## amorphous La–Hf–O (18.2 at.% La, 18.2 at.% Hf and 63.6 at.% O), hafnium-site niobium (Nb_Hf), mean over sites
HSE results
remark: this method missed its lab check; a learned potential made the glass; only 2 of 6 sites gave a value
vertical trap level above the valence band edge for q = 0 → -1: 5.37 eV
vertical CTL (0 → -1) depth from the CBM: 0.00 eV

## LaP(100)/BaSnO3(100) junction, lattice match 3
r2SCAN+rVV10 with HSE06 band edges results
E_v(film) - E_v(substrate): 2.87 eV
E_c(film) - E_c(substrate): 0.362 eV

## TlErSe2 (R-3m)
r2SCAN and r2SCAN+rVV10 results
electronic contribution to the dielectric constant: 7.45
lattice contribution to the permittivity ε_latt: 13.5
optical index n: 2.73
double refraction: 0.145
optical reflectivity at photon energies below E_g: 0.215
electronic polarisability: 18.2 Å³ per formula unit

## Pd2AgAu (Imma)
r²SCAN results
unscreened Drude ħω_p: 5.66 eV
unscreened plasma energy (minimum over polarisation directions): 5.49 eV
negative of the ratio of the real to the imaginary part of the permittivity at 633 nm: 0.46
α_s (opaque sample): 35 %
visible light transmittance of a 10 nm film: 30 %
hyperbolic window width: 0.00 eV

## SnB2O3F2 (P31m)
r2SCAN+rVV10 results
remark: without LO-TO splitting
highest optical phonon frequency at Γ: 1021 cm⁻¹

## Cmcm CrB(010) on R-3m CuAlO2(01-12)
r2SCAN+rVV10 results
shortest nearest-neighbour distance across the interface: 1.98 angstrom
interface dipole barrier: 0.598 eV

## Ca2RuRhGe2 (P-4m2), 99Ru Mössbauer spectrum
r²SCAN results
δ_IS (Ru, rel. to Ru metal): -0.44 mm/s
Ru Mössbauer quadrupole coupling constant e²qQ: 0.26 mm/s
Ru-site V_zz: 3.33 ×10²¹ V/m²
EFG asymmetry (Ru): 0.00

## In0.8125Ga0.1875As/Hg0.0625Zn0.125Mg0.8125Se heterostructure on a (110) In0.8125Ga0.1875As substrate
HSE06 with spin–orbit coupling results
remark: this method failed a lab check: barrier for electrons
E_c(second layer) - E_c(first layer): 0.951 eV